Computed values

Task: estimate the r2SCAN result for La3YS4 in Cmmm (remark: metallic, and in good metals electrons carry most of the heat).
Answer: electronic contribution to the thermal conductivity at room temperature (Wiedemann–Franz law) 32 W/m-K, bulk/shear modulus ratio 2.10, longitudinal speed of sound 5.14 km s⁻¹, transverse speed of sound 2.78 km s⁻¹, mean sound velocity v_m 3.10 km s⁻¹, θ_D 318 K and minimum lattice contribution to the thermal conductivity 0.71 W/m-K

Task: estimate the r2SCAN result for WC-type NbN (at 300 K) (remark: metallic, and in good metals electrons carry most of the heat; the lattice part leaves out scattering by electrons, so may be too high).
Answer: κ_e at room temperature (Wiedemann–Franz, PBEsol) 24 W/m-K, lattice thermal conductivity along the a axis 180 W/m-K, κ_L along b 180 W/m-K and lattice thermal conductivity along [001] 200 W/m-K
Experiment gives NbN (cubic, Fm-3m) a thermal conductivity of 4.3 W/(m K). Experiment gives NbN (phase not stated) a thermal conductivity of 4.2 W/(m K) (approximate value).